At the r²SCAN level, Al₃Ca₃Zn (C2/m, #12) shows an Al–Al nearest-neighbor distance of 2.62 Å, a Zn–Al nearest-neighbor distance of 2.62 Å and a Ca–Al nearest-neighbor distance of 3.16 Å.
At the r2SCAN+rVV10 level, C₂₇H₂₇NO₄ (P1, #1) shows a H–O nearest-neighbor distance of 0.98 Å, a H–N nearest-neighbor distance of 1.01 Å, a C–H nearest-neighbor distance of 1.08 Å, a C–O nearest-neighbor distance of 1.21 Å and a C–C nearest-neighbor distance of 1.39 Å.
At the r²SCAN level, Mg₂SrY (P4/mmm, #123) shows a Sr–Mg nearest-neighbor distance of 3.45 Å and an Y–Mg nearest-neighbor distance of 3.45 Å.
At the r2SCAN+rVV10 level, Cl₄LiPd (P2₁/c, #14) shows a Pd–Cl nearest-neighbor distance of 2.33 Å and a Li–Cl nearest-neighbor distance of 2.50 Å.
According to r²SCAN, GaPt₆Y₂ (C2/m, #12) has a Pt–Ga nearest-neighbor distance of 2.48 Å and an Y–Pt nearest-neighbor distance of 2.96 Å.
According to r2SCAN+rVV10, AlCs₂NaP₂ (Ibam, #72) has an Al–P nearest-neighbor distance of 2.44 Å, a Na–P nearest-neighbor distance of 2.89 Å and a Cs–P nearest-neighbor distance of 3.50 Å.
According to r²SCAN, InMg₂Zn (P4/mmm, #123) has a Mg–Zn nearest-neighbor distance of 2.84 Å and an In–In nearest-neighbor distance of 3.17 Å.
At the r2SCAN+U level, BaCoO₆Rh (P1, #1) shows a Co–O nearest-neighbor distance of 1.81 Å, a Rh–O nearest-neighbor distance of 1.91 Å and a Ba–O nearest-neighbor distance of 2.65 Å.
According to r²SCAN, AgBiGe2O6 (C2/c) has a Ge–O nearest-neighbor distance of 1.73 Å, a Bi–O nearest-neighbor distance of 2.28 Å and an Ag–O nearest-neighbor distance of 2.29 Å.
According to r2SCAN+rVV10, ITcTh (R3̄m, #166) has a Tc–Tc nearest-neighbor distance of 2.49 Å, a Th–Tc nearest-neighbor distance of 2.97 Å and a Th–I nearest-neighbor distance of 3.32 Å.
According to r2SCAN+rVV10, KS₃U (Pm3̄m, #221) has a U–S nearest-neighbor distance of 2.59 Å and a K–S nearest-neighbor distance of 3.66 Å.
At the r²SCAN level, Al₅Zn₂ (C2/c, #15) shows a Zn–Al nearest-neighbor distance of 2.71 Å.
According to r2SCAN+U, Co₃CuLiO₈ (C2/m, #12) has a Co–O nearest-neighbor distance of 1.85 Å, a Cu–O nearest-neighbor distance of 1.86 Å and a Li–O nearest-neighbor distance of 2.11 Å.
At the r²SCAN level, In₄O₉Sc₂ (P3̄c1, #165) shows a Sc–O nearest-neighbor distance of 2.07 Å and an In–O nearest-neighbor distance of 2.13 Å.
At the r²SCAN level, Cs3RbK2F6 (C2/m) shows a K–F nearest-neighbor distance of 2.73 Å, a Rb–F nearest-neighbor distance of 2.82 Å and a Cs–F nearest-neighbor distance of 2.92 Å.
At the r2SCAN+rVV10 level, YFe (P63/mmc) shows a Fe–Fe nearest-neighbor distance of 2.22 Å and an Y–Fe nearest-neighbor distance of 2.95 Å.